First-principles data

compound	symmetry	functional	total magnetic moment per formula unit [μB]
Fe₂CoIr	Fm3̄m	DFT (r2SCAN)	9.25